Compound & Space group & Case & Method & Remark & Result \\
\hline
ordered Ge0.5Si0.5S2 & I-4 & neutral Ge vacancy (VGe), Ge-rich chemical potentials & r2SCAN & ends as Si on Ge's site beside a vacancy of Si & Δμ_tot 0.0 μB \\
Cs2MgHf2Te6 & C2/m & - & r²SCAN+rVV10 & - & volume 37.3 A^3/atom \\
Ag4 Cu1 & C2/m & - & PET-OMat-S (machine-learned potential) & - & volume 16.6 A^3/atom \\
C22H14O3 & P-1 & - & r²SCAN+rVV10 & - & volume 9.8 A^3/atom \\